Computed values

[r2SCAN] Cu2GaInO4 (R-3m, rhombohedral) (remark: doubtful): hole eff. mass (directional harmonic avg.) = 3.024 m0
[HSE06 + SOC] GaAs/In0.125Ga0.875As on GaAs(110): Ec(In0.125Ga0.875As) - Ec(GaAs) = -0.121 eV, Ev(GaAs) - Ev(In0.125Ga0.875As) = -0.076 eV, computed band gap Eg of GaAs = 1.304 eV, computed band gap Eg of In0.125Ga0.875As = 1.108 eV
[HSE06 + SOC] AlMoO7V (Pnma, orthorhombic), electrons: thermopower S with 1e+18 carriers/cm³ at 300 K = -719 μV/K, thermopower S with 1e+19 carriers/cm³ at 300 K = -521 μV/K, thermopower S with 1e+20 carriers/cm³ at 300 K = -321 μV/K, thermopower S with 1e+21 carriers/cm³ at 300 K = -110 μV/K
[r2SCAN] BaCu6La2 (P6/mmm, hexagonal): interband ε2 at 0.5 eV = 55, interband ε2 at 0.75 eV = 39, interband ε2 at 1 eV = 37, interband ε2 at 1.25 eV = 33, interband ε2 at 1.5 eV = 19, interband ε2 at 2 eV = 8.3
[r2SCAN] Ag3Au12Ni (P4/mmm, tetragonal): dNN(Au–Au) = 2.80 Å, distance between the nearest nickel and gold atoms = 2.80 Å, distance between the nearest silver and gold atoms = 2.89 Å
[r2SCAN+rVV10] MnTe2 (P-3m1, trigonal): distance between the nearest manganese and tellurium atoms = 2.72 Å
[rev-vdW-DF2] S5Sb6Se (P1, triclinic): ΔHf = -0.20 eV per atom
[r2SCAN + SOC] MgHgSn2P4 (I-4), electrons: thermopower S with 1e+18 carriers/cm³ at 900 K = -374 μV/K, thermopower S with 1e+19 carriers/cm³ at 900 K = -203 μV/K, thermopower S with 1e+20 carriers/cm³ at 900 K = -132 μV/K
[HSE06 + SOC] Ge/Ga0.5In0.5P heterojunction, strained to Ge (110): Ev(Ge) - Ev(In0.5Ga0.5P) = 1.000 eV, computed band gap Eg of Ge = 0.716 eV, computed band gap Eg of Ga0.5In0.5P = 1.944 eV
[r2SCAN] Al2Co6Mg3Si (Immm, orthorhombic), under 1.5 GPa: computed Eg = 0.00 eV
[PBEsol+D3(BJ)] CaCu4Cd (F-43m): ΔHf = -0.14 eV per atom
[PBEsol] ScNi2Si2 (I4/mmm): elastic stiffness constant C33 = 257.8 GPa, elastic stiffness constant C44 = 81.00 GPa, Poisson's ratio νH in the Hill approximation = 0.314, longitudinal sound velocity vl (polycrystalline) = 6.767 km/s, polycrystalline shear wave velocity = 3.523 km/s, elastic Debye temperature θD = 492.2 K
[HSE06] Cs2CaCe2S6 (C2/m): computed direct band gap = 2.56 eV, computed band gap in the presence of spin-orbit coupling = 2.39 eV
[HISS] (101)-oriented Cs2I4Te surface (I4/mmm, tetragonal), t_film = 19.3 Å: E_vac − E_CBM = 2.98 eV
[r2SCAN+U] Ba3Fe2O21Ta6 (C2/c, monoclinic): unsigned on-site spin magnetic moment (Fe, w/ SOC) = 3.94 μ_B
[HSE06] AtBa8P5 (I-4, tetragonal): computed direct band gap = 1.76 eV, computed band gap in the presence of spin-orbit coupling = 1.71 eV, computed direct gap Eg,dir with spin-orbit coupling included = 1.71 eV
[r2SCAN] NNbO (C2/m, monoclinic): B/G = 2.66, longitudinal speed of sound = 6.78 km/s, shear sound velocity = 3.39 km/s, mean sound speed = 3.80 km/s, Debye temperature = 477 K, minimal lattice thermal conductivity (k_min) = 1.3 W/mK
[r2SCAN+U shifted to the HSE06 gap] Li3Co9O16 (P1): long-wavelength index of refraction = 2.57, optical permittivity ε_opt = 6.61, refractive index at a wavelength of 589 nm = 3.11, long-wavelength birefringence = 0.133, birefringence at 589 nm = 0.495, threshold energy for direct absorption of 1 per micrometer = 2.00 eV
[r2SCAN] Nb7S8 (P3m1, trigonal): perceptual lightness L* = 75, CIE 1976 a* coordinate = -1, b* value = 0.00, chroma C* = 1
[HSE06] a-Na22.22Si22.22O55.56, Ti incorporated on the Si site (Ti_Si), averaged over sites (remark: this method missed its lab check; a learned potential made the glass; HSE06 spreads holes too much in silica; often inside a band): ε_vert(0→-1) − E_VBM = 5.96 eV, EC − Et, vertical transition 0 → -1 = -0.74 eV
[r2SCAN] Ba2BiGe3Mg4 (P-4m2, tetragonal): absolute value of eQV_zz/h at the bismuth nucleus = 591 MHz, highest pure quadrupole resonance frequency of bismuth = 98.5 MHz
[r2SCAN+rVV10] ErK2PuTe4 (P2/m, monoclinic): energy separation to the next valence band of the same spin = 0.11 eV
[r2SCAN] GePb4Sn3 (P-43m, cubic): frequency of the lowest Γ-point optical mode (negative values denote imaginary frequencies) = 21.68 cm^-1
[r2SCAN with HSE06 band edges] andalusite (Al2O5Si), Mn incorporated on the Al sublattice (Mn_Al), crystallographic site 4e at (0, 0, 0.24), synthesis conditions most favoring the defect: formation energy with the Fermi level at midgap = 0.10 eV